Task: estimate the DFT (r2SCAN) result for the point defect V_In[0] in Sm11Ni4In9 in Cmmm (site 8q at 0.15 0.07 0.5, In-rich) (remark: ends as Ni on In's site beside a vacancy of Ni).
Answer: unrelaxed formation energy E_f 2.37 eV and change in total magnetization ΔM (4f moments not counted) 0.0 μB

Task: estimate the DFT (r2SCAN) result for a neutral Co vacancy in Co2MnSi in P4/mmm (Co-rich).
Answer: unrelaxed formation energy E_f 2.21 eV and change in total magnetization -3 μB

Task: estimate the DFT (r2SCAN) result for the point defect Vac_V[0] in BiZn2VO6 in P-1 (V-rich).
Answer: unrelaxed formation energy E_f 16.53 eV and change in total magnetization 1 μB

Task: estimate the DFT (r2SCAN) result for the point defect V_O[0] in Ca5Ir3O12 in P-62m (site 3f at 0.8 0 0, O-rich).
Answer: unrelaxed formation energy E_f 3.87 eV and change in total magnetization 0.2 μB

Task: estimate the DFT (r2SCAN) result for the point defect V_Bi[0] in rhombohedral BaBiO3 (site 3a at 0 0 0, Bi-rich).
Answer: unrelaxed formation energy E_f 9.69 eV

Task: estimate the r2SCAN+rVV10 result for the point defect V_Zn[0] in ordered Cd0.75Zn0.25Te in P-43m (Zn-rich).
Answer: unrelaxed formation energy E_f 2.92 eV and change in total magnetization 0.0 μB

Q: What does DFT (r2SCAN) give for a neutral W vacancy in wolframite-type MgWO4 in P2/c (W-rich)?
A: The unrelaxed formation energy E_f is 19.53 eV and the change in total magnetization is 0.0 μB.

Q: What does DFT (r2SCAN) give for the point defect V_As[0] in LaCo2AsN in Cmcm (As-rich)?
A: The unrelaxed formation energy E_f is 3.66 eV and the change in total magnetization is 0.0 μB.

Task: estimate the DFT (r2SCAN) result for the point defect V_Lu[0] in fergusonite LuNbO4 (Lu-rich).
Answer: unrelaxed formation energy E_f 16.91 eV and change in total magnetization 1 μB

Q: What does DFT (r2SCAN) give for a neutral Ge vacancy in LaCu4GeP2 in P4/nmm (Ge-rich)?
A: The unrelaxed formation energy E_f is 1.72 eV and the change in total magnetization is 0.0 μB.

Q: What does DFT (r2SCAN) give for a neutral Ti vacancy in TiP in P63/mmc (Ti-rich)?
A: The unrelaxed formation energy E_f is 3.73 eV and the change in total magnetization is 0.0 μB.

Task: estimate the DFT (r2SCAN) result for a neutral Ge vacancy in YAl2Ge2 in P-3m1 (Ge-rich).
Answer: unrelaxed formation energy E_f 2.57 eV